First-principles data

According to PBEsol, Ta4IrCu3 (space group Pmmm) has a unit cell volume (Z = 1) of 118.5 Å³ and a volume per atom of 14.81 Å³.

At the optB86b-vdW level, ordered HgSe0.75S0.25 (space group #6) shows a unit cell volume of 213.8 Å³ and a number of atoms in the cell of 8.